Calculated properties

Formula  Space group  Functional  Result
B1 aluminum nitride  -  r2SCAN  cell volume 66.19 Å³; number of formula units Z 4; volume per atom 8.274 Å³
Si₄GeSn₃  Cmm2, orthorhombic  GFN1-xTB (tight binding)  cell volume 410.9 Å³; number of formula units Z 2
LiClF₂  C2/m, monoclinic  PBEsol  cell volume (8 atoms) 104.4 Å³
Li2MgCl4  Cmmm  r2SCAN  cell volume (Z = 2) 274.0 Å³
Rh (rhodium metal)  Fm3̄m, cubic  PBE  cell volume 56.28 Å³; number of atoms in the cell 4
Au₂O₃ (auric oxide)  Fdd2, orthorhombic  PBEsol  cell volume 526.8 Å³; number of formula units Z 8; volume per atom 13.17 Å³
AlBO₃ (aluminum orthoborate)  Pbcn, orthorhombic  r2SCAN0  cell volume (40 atoms) 315.6 Å³
tetragonal calcium tungstate  -  r2SCAN+rVV10  cell volume (24 atoms) 306.5 Å³